DFT results

Crystal  Symmetry  Functional  Result
PtSnSe  Pca21  r2SCAN  distance between the nearest platinum and selenium atoms 2.61 Å; distance between the nearest platinum and tin atoms 2.64 Å
MgRu₂Al₁₀  Cmcm  r2SCAN  distance between the nearest ruthenium and aluminum atoms 2.54 Å; minimum Al–Al interatomic distance 2.61 Å; distance between the nearest magnesium and aluminum atoms 3.04 Å